Simulation summary

Crystal & Symmetry & System & Method & Remark & Result \\
\hline
gallium nitride (GaN) & - & Sc substituting for Ga paired with P substituting for N & DFT-r2SCAN & - & minimum energy found with respect to the nearest pair for charge 0 and defect–defect distance 3.23 Å -0.65 eV; minimum energy found with respect to the nearest pair for charge 0 and defect–defect distance 3.73 Å -0.38 eV; minimum energy found with respect to the nearest pair for charge 0 and defect–defect distance 3.74 Å -0.33 eV; minimum energy found with respect to the nearest pair for charge 0 and defect–defect distance 4.54 Å -0.23 eV \\
aluminum nitride (AlN) & - & vacant Al site paired with Zn substituting for Al & DFT-r2SCAN & Zn_Al–v_Al(-4) may not be converged; Zn_Al–v_Al can rearrange into a lower defect & minimum energy found with respect to the nearest pair for charge -4 and defect–defect distance 4.37 Å -0.44 eV \\
hexagonal lanthanum oxide & P3̄m1, no. 164 & Zr substituting for La paired with N substituting for O & DFT-r2SCAN & - & minimum energy found with respect to the nearest pair for charge 0 and defect–defect distance 3.68 Å 0.56 eV; minimum energy found with respect to the nearest pair for charge 0 and defect–defect distance 4.59 Å 0.35 eV; minimum energy found with respect to the nearest pair for charge 0 and defect–defect distance 4.64 Å 0.33 eV; minimum energy found with respect to the nearest pair for charge 0 and defect–defect distance 5.39 Å 0.38 eV \\
tetragonal hafnium silicate (HfSiO₄) & I4₁/amd, no. 141 & F substituting for O paired with B substituting for Si & DFT-r2SCAN & - & minimum energy found with respect to the nearest pair for charge 0 and defect–defect distance 3.3 Å 1.39 eV; minimum energy found with respect to the nearest pair for charge 0 and defect–defect distance 3.53 Å 1.46 eV; minimum energy found with respect to the nearest pair for charge 0 and defect–defect distance 3.99 Å 1.52 eV; minimum energy found with respect to the nearest pair for charge 0 and defect–defect distance 4.34 Å 1.45 eV \\